DFT results

Ba2HfSeS3 (Immm) | r²SCAN+rVV10 and r²SCAN | electron Frohlich coupling 1.78 | electron polaron binding 51 meV | electron polaron mass 0.46 m_e | hole Frohlich coupling 3.08 | hole polaron binding 87 meV | hole polaron mass 2.1 m_e
Nd(OH)3 (P63/m) | r²SCAN | electron Frohlich coupling 2.96 | electron polaron binding 179 meV | electron polaron mass 1.1 m_e | hole Frohlich coupling 4.44 | hole polaron binding 273 meV | mean longitudinal polar phonon 58 meV
MgIn2Se2S2 (R-3m) | r²SCAN+rVV10 and r²SCAN | electron Frohlich coupling 0.715 | electron polaron binding 19 meV | electron polaron mass 0.19 m_e | hole Frohlich coupling 2.88 | hole polaron binding 79 meV
BaSrAl4O8 (Imm2) | r²SCAN | electron Frohlich coupling 2.91 | electron polaron binding 146 meV | electron polaron mass 0.78 m_e | hole Frohlich coupling 11.3 | mean longitudinal polar phonon 48 meV
BaZn2Si2O7 (Cmcm) | r²SCAN | electron Frohlich coupling 2.86 | electron polaron binding 136 meV | electron polaron mass 0.76 m_e | hole Frohlich coupling 7.81 | mean longitudinal polar phonon 46 meV
KSmHP3O10 (P-1) | r²SCAN | electron Frohlich coupling 3.21 | electron polaron binding 179 meV | electron polaron mass 1.1 m_e | hole Frohlich coupling 10.6 | mean longitudinal polar phonon 53 meV
Zn4TeSe3 (P-43m) | r²SCAN+rVV10 and r²SCAN | electron Frohlich coupling 0.338 | electron polaron binding 10 meV | electron polaron mass 0.14 m_e | hole Frohlich coupling 0.722 | hole polaron binding 22 meV | hole polaron mass 0.72 m_e
LiInO2 (I41/amd) | r²SCAN | electron Frohlich coupling 1.68 | electron polaron binding 109 meV | electron polaron mass 0.42 m_e | hole Frohlich coupling 4.17 | hole polaron binding 279 meV | mean longitudinal polar phonon 64 meV
Sn(PF6)F (P1) | r²SCAN+rVV10 and r²SCAN | electron Frohlich coupling 8.59 | hole Frohlich coupling 15.9 | mean longitudinal polar phonon 35 meV
Na3B3O4(OH)4 (Cc) | r²SCAN | electron Frohlich coupling 3.70 | electron polaron binding 217 meV | electron polaron mass 1.3 m_e | hole Frohlich coupling 15.4 | mean longitudinal polar phonon 56 meV
K2UO4 (I4/mmm) | r²SCAN | electron Frohlich coupling 19.5 | hole Frohlich coupling 7.15 | mean longitudinal polar phonon 59 meV
SrTeSe2 (Pmn21) | r²SCAN+rVV10 and r²SCAN | electron Frohlich coupling 1.03 | electron polaron binding 19 meV | electron polaron mass 0.70 m_e | hole Frohlich coupling 1.10 | hole polaron binding 19 meV | hole polaron mass 0.66 m_e